According to DFT-HSE06, monoclinic thulium sulfide (Tm$_{2}$S$_{3}$) (P2$_{1}$/m, no. 11) (remark: 4f levels left out) has a calculated minimum direct band gap of 1.98 eV.
At the r2SCAN+rVV10 level, Ga4SbP3 (Amm2) shows an E$_{form}$ of -0.37 eV per atom.
According to r2SCAN with HSE06 band edges, an oxygen monovacancy (V$_\text{O}$) in tetragonal strontium gallium oxide (Sr$_{3}$Ga$_{2}$O$_{6}$) (I4/mmm, no. 139) (site 8g at 0 0.5 0.08) has an unpaired electron number in the q = +2 state of 0.00, an unpaired electron number in the q = +1 state of 1 and an unpaired electron number in the q = 0 state of 0.00.
At the r2SCAN+U level, tetragonal thallium chromium fluoride (TlCrF$_{3}$) (P4/mbm, no. 127) shows an electron effective mass m* of 0.56 m0.
At the DFT-r2SCAN level, orthorhombic lanthanum niobium oxide (LaNbO$_{4}$) (Cmc2$_{1}$, no. 36) shows a P$_{s}$ of 47.0 μC cm⁻², an upper-bound estimate of the polarization reversal barrier E$_{b}$ of 40.9 meV per atom, an upper bound on the polar well depth of 40.9 meV per atom, an intrinsic coercive field E$_{c}$ (upper bound) of 15.4 MV/cm and a nonpolar reference energy per atom above the polar state of 40.9 meV per atom.
At the DFT-PBEsol level, rhombohedral Lu$_{2}$GeSe (R$\bar{3}$m, no. 166) shows a min. optical phonon freq. at Γ (imag. as negative) of 96.09 cm-1.
At the DFT-HSE06 level, a lithium–lithium defect pair (Li$_\text{Zn}$–Li$_\text{Zn}$) in monoclinic indium gallium zinc oxide (InGaZnO$_{4}$) (P2/m, no. 10) (an ordered alloy) (remark: the host may rearrange around Li_Zn–Li_Zn(+1); a lower state of Li_Zn–Li_Zn(+1) may be missing) shows a total magnetisation (charge state +1) of 1 μB.
At the AM05 level, hexagonal lanthanum aluminum germanide (La$_{3}$Al$_{4}$Ge$_{2}$) (P$\bar{6}$2m, no. 189) shows a volume of 22.3 Å3/atom.
According to DFT-r2SCAN, RaPuF6 (R-3m) has a volume of 28.3 Å3/atom.
At the r2SCAN+rVV10 level, P$\bar{6}$2m SrAs (10$\bar{1}$0) covered by P$\bar{6}$m2 TaN (10$\bar{1}$0) (remark: this method failed a lab check: work of separation) shows a work of interfacial separation of 1.24 J/m2.
At the DFT-r2SCAN level, monoclinic gallium ruthenium oxide (GaRuO$_{4}$) (P2$_{1}$/c, no. 14) shows an average Bader volume per Ga atom of 7.0 Å³, an average Bader volume per Ru atom of 9.7 Å³ and an average Bader volume per O atom of 11.3 Å³.
At the r2SCAN+rVV10 and r2SCAN level, monoclinic Cs$_{2}$Hg$_{3}$I$_{8}$·H$_{2}$O (Cm, no. 8) shows a longitudinal piezoelectric e constant maximised over direction of 0.13 C m⁻², a maximum longitudinal piezoelectric strain coefficient of 8.7 pC/N, a maximum shear piezoelectric coefficient d of 20.2 pC/N, an absolute hydrostatic piezoelectric constant d$_{h}$ of 3.5 pC/N, a maximum longitudinal piezoelectric voltage coefficient of 125 mV m/N and a max. coupling kt² of 1.3 %.
According to r2SCAN+rVV10 with HSE06 band edges, the NiAl (110)/α-In$_{2}$Se$_{3}$ monolayer (octahedral In down) contact (remark: the sheet didn't stay whole; this method failed a lab check: a barrier's change between two contacts, against spectra) has an electron Schottky barrier of -0.136 eV and a hole Schottky barrier of 1.67 eV.
According to DFT-r2SCAN, cubic rhodium palladium copper germanide (RhPdCuGe) (F$\bar{4}$3m, no. 216) (remark: elastically unstable) has a stiffness coefficient c$_{11}$ of 127 GPa, a stiffness coefficient c$_{12}$ of 236 GPa and a stiffness coefficient c$_{44}$ of 74.7 GPa.
According to r2SCAN with HSE06 band edges, a native neodymium interstitial (Nd$_\text{i}$) in tetragonal NdOCl (P4/nmm, no. 129) (in the growth that favours it most) has an E$_{f}$(q = +3, E$_{F}$ = E$_{VBM}$) of -5.69 eV, an E$_{f}$(q = +2, E$_{F}$ = E$_{VBM}$) of -2.09 eV, an E$_{f}$(q = +1, E$_{F}$ = E$_{VBM}$) of 1.75 eV, an E$_{f}$(q = 0, E$_{F}$ = E$_{VBM}$) of 6.63 eV, an E$_{f}$(q = -1, E$_{F}$ = E$_{VBM}$) of 11.95 eV and an E$_{f}$(q = -2, E$_{F}$ = E$_{VBM}$) of 17.62 eV.
According to r2SCAN+rVV10, a (001)-oriented surface of tetragonal Co$_{2}$Ni$_{3}$ intermetallic (I4/mmm, no. 139) (17.5 Å film) has a total magnetic moment per atom of 1.19 μ_B/atom.
At the DFT-HSE06 level, a beryllium–vacancy defect pair (Be$_\text{B}$–V$_\text{As}$) in c-BAs (remark: Be_B–v_As(-1) can rearrange into a lower defect; Be_B–v_As can rearrange into a lower defect) shows a total magnetisation (charge state -1) of 1 μB.
At the r2SCAN+rVV10 level, melt-quenched amorphous Sn$_{5}$Ge$_{50}$Sb$_{10}$Te$_{35}$ (remark: a learned potential made the glass; its conductivities tend to be high) shows a Cahill-Pohl minimum thermal conductivity at 300 K of 0.35 W/m·K, a Cahill-Pohl minimum thermal conductivity at high temperature of 0.36 W/m·K, a longitudinal acoustic velocity of 2.92 km/s and a shear sound velocity of 1.63 km/s.
According to DFT-r2SCAN, orthorhombic iridium nickel germanide (Ir$_{2}$NiGe) (Fmmm, no. 69) (remark: metallic, and in good metals electrons carry most of the heat) has a Pugh's ratio B/G of 2.79, a longitudinal elastic wave velocity (v$_{l}$) of 4.93 km/s, a transverse elastic wave velocity v$_{t}$ of 2.43 km/s, a mean acoustic wave velocity of 2.73 km/s, a T$_{D}$ of 343 K and a minimum lattice thermal conductivity of 0.97 W/m·K.
At the DFT-r2SCAN level, monoclinic Li$_{3}$CdGeP$_{3}$ (Cc, no. 9) shows a shear modulus of 35 GPa and an E of 85 GPa.
At the PBEsol+DMFT level, tetragonal lanthanum nickel tin phosphide (LaNi$_{2}$SnP) (P4/nmm, no. 129) shows a largest local d moment surviving at long times in the paramagnet of 0.108 μB, a largest instantaneous d-electron local moment of 1.003 μB and a quasiparticle mass renormalization of 1.274.
At the DFT-r2SCAN level, tetragonal strontium ruthenium germanide (SrRu$_{2}$Ge$_{2}$) (I4/mmm, no. 139) shows a Sr 4d partial density of states at the Fermi level per eV per Sr atom of 0.24, a Ru 4d partial density of states at the Fermi level per eV per Ru atom of 0.50, a Ge 4s partial density of states at the Fermi level per eV per Ge atom of 0.033 and a Ge 4p partial density of states at the Fermi level per eV per Ge atom of 0.20.
At the r2SCAN+U level, Mo2Si2O7 (P21/c) shows a calculated minimum direct band gap of 3.83 eV.
According to DFT-r2SCAN, rhombohedral Rh$_{3}$PdIn$_{4}$ intermetallic (R$\bar{3}$m, no. 166) has a hyperbolic bandwidth of 0.00 eV and an absorptive part ε$_{2}$ of the interband dielectric function averaged from 800 to 2500 nm of 22.